First-principles data

Crystal  Symmetry  Theory  Lowest optical phonon at the zone centre (negative if imaginary) [cm⁻¹]  Mean linear thermal expansion coefficient at 300 K [10⁻⁶/K]  Mean Grüneisen parameter at 300 K  Heat capacity at constant pressure at 300 K [J/(mol K)]  Entropy at 298.15 K [J/(mol K)]
Sc₂InN₃  P2₁/m, no. 11  PET-OMAD-S (machine-learned potential)  114.7  9.540  1.913  120.96  113.58